Simulation summary

Sn2Cs4Br3Cl9 in Cm, No. 8 was studied in r2SCAN meta-GGA, where its b-axis lattice thermal conductivity at 300 K from the Boltzmann transport equation with r2SCAN equals 0.43 W/(m·K), its κph ∥ c (300 K, BTE, r2SCAN) equals 0.20 W/(m·K), its MFP below which phonons contribute 50% of κ_lat at 300 K (r²SCAN, BTE) equals 5.2 nm, its proportion of heat-carrying phonon scattering due to four-phonon interactions in an r2SCAN BTE calculation at 300 K equals 22.0 % and its lattice contribution to the thermal conductivity at 300 K, maximized over direction (Boltzmann equation, r2SCAN functional) equals 0.43 W/(m·K).